Computed values

According to vdW-DF-cx, S [Cmme] has a volume of the unit cell (8 atoms) of 187.8 Å³ and a volume per atom of 23.47 Å³.
According to r²SCAN, RbOCN [P4/nmm] has a volume of the unit cell (Z = 2) of 151.0 Å³.
At the PET-MAD-S 1.6 (machine-learned potential) level, RaCaScNbO6 [F-43m] shows a volume of the unit cell of 547.2 Å³, a number of formula units Z of 4 and a volume per atom of 13.68 Å³.
According to GGA-PBEsol, Sn4C9Si3 [P3m1] has a volume of the unit cell of 199.1 Å³ and a number of atoms in the cell of 16.
At the MACE-MPA-0 (machine-learned potential) level, Hg2SeTe [P3m1] shows a volume of the unit cell of 136.2 Å³ and a number of formula units Z of 1.
At the GGA-PBEsol level, YNbGe [P4/nmm] shows a volume of the unit cell of 123.4 Å³, a number of atoms in the cell of 6 and a volume per atom of 20.56 Å³.
According to vdW-DF3-opt2, Cs3VTe4 [I-43m] has a volume of the unit cell of 719.0 Å³, a number of atoms in the cell of 16 and a volume per atom of 44.94 Å³.
At the PET-MAD-S 1.6 (machine-learned potential) level, Al4PAs3 [Pmm2] shows a volume of the unit cell of 178.5 Å³ and a number of formula units Z of 1.